Calculated properties

* KNBr (space group C2/m, monoclinic): r²SCAN+rVV10 energy above hull 53 meV/atom, cohesive energy 3.68 eV/atom, density 2.39 g/cm³
* crystalline Mo₃AlN₄/zirconia stack, with 4.5 O/nm² at the interface: r²SCAN with HSE06 band edges (remark: a learned potential made the glass; doubtful) hole barrier 3.139 eV
* SrRu2C2 (space group Fddd): r²SCAN states at the Fermi level per eV per atom of its element (Sr 4d) 0.12, states at the Fermi level per eV per atom of its element (Ru 4d) 0.25, states at the Fermi level per eV per atom of its element (C 2p) 0.090
* Sr(SH)₂·2H₂O (space group C2/m, monoclinic): HSE computed least direct gap 5.09 eV, computed band gap with spin-orbit coupling 4.97 eV
* CaMnHf₂N₄ (space group Cmcm, orthorhombic): r²SCAN states at Fermi level with spin-orbit coupling 0.05 per eV per atom, cohesive energy with spin-orbit coupling 6.06 eV/atom
* BaY₂PdSe₄ (space group Cmcm, orthorhombic): r²SCAN+rVV10 shifted to the HSE06 gap computed onset above band gap 0.37 eV, onset of direct absorption at 10 per μm 2.93 eV, direct absorption at 589 nm 5.4 per μm, efficiency of an ideal solar cell 0.5 μm thick by direct absorption 23.2 %
* H2MnOCl2 (space group Pnma), N substituting for O, 1 in 8: r²SCAN+rVV10 substitution energy 3.49 eV
* MgGa₂GeN₄ (space group I-42m, tetragonal): r²SCAN elongation of the equilibrium shape 1, flatness of the equilibrium shape 1, share of the equilibrium shape on its main form of face 63 %, mean surface energy of the equilibrium shape 2.02 J/m², formation energy of a 5 nm particle -0.478 eV per atom, sphericity of the equilibrium shape 0.908
* K₂NpSnO₆ (space group Fm-3m, cubic): r²SCAN energy above hull 16 meV/atom, cohesive energy 5.09 eV/atom, density 6.24 g/cm³, formation energy with spin-orbit coupling -2.476 eV/atom
* CaLa₂CrO₆ (space group P-1, triclinic): r²SCAN+U shifted to the HSE06 gap computed onset above band gap 0.37 eV, onset of direct absorption at 10 per μm 3.65 eV, direct absorption at 589 nm 0.00 per μm, efficiency of an ideal solar cell 0.5 μm thick by direct absorption 5.0 %
* P₄ON₆ (space group Pnnm, orthorhombic), hydrogen interstitial defect (Hᵢ), at the defect's most favorable μ limit: r²SCAN with HSE06 band edges formation energy with Fermi level in mid gap 1.47 eV
* P63/mmc WSe2(0001) on F-43m BeSe(110): r²SCAN+rVV10 work of separation 0.232 J/m², shortest distance across 3.49 Å, interface dipole 0.0352 eV
* Ba₂PtAuAl₄ (space group Amm2, orthorhombic): r²SCAN states at Fermi level with spin-orbit coupling 0.51 per eV per atom
* Ca₂GeO₄ (space group Fddd, orthorhombic): r²SCAN energy above hull 26 meV/atom, cohesive energy 5.55 eV/atom, density 3.69 g/cm³ [measured: Ca2GeO4 (γ, olivine type, Pnma): density 3.53 g/cm³]
* C₆H₈CdClO₃P (space group C2/c, monoclinic): r²SCAN+rVV10 shifted to the HSE06 gap onset of direct absorption at 1 per μm 4.86 eV, computed onset above band gap 0.18 eV, onset of direct absorption at 10 per μm 4.99 eV, direct absorption at 589 nm 0.00 per μm, efficiency of an ideal solar cell 0.5 μm thick by direct absorption 0.0 %
* PdP2O6 (space group Pmna), holes: HSE06 with spin–orbit coupling (remark: The holes are so heavy that they may hop rather than move in bands, which the calculation assumes) highest power factor over relaxation time (300 K) 13 ×10¹⁰ W/(m K² s), highest power factor over relaxation time (600 K) 15 ×10¹⁰ W/(m K² s), highest power factor over relaxation time (900 K) 14 ×10¹⁰ W/(m K² s)